crystal; symmetry; system; method; calculated bandgap energy [eV]; observed
σ-phase W; -; spin polarisation off; r2SCAN; 0.00; W (phase not stated): band gap = 0 eV (a metal, no gap)
Ni3Pt4; R3; -; HSE06; 0.00; -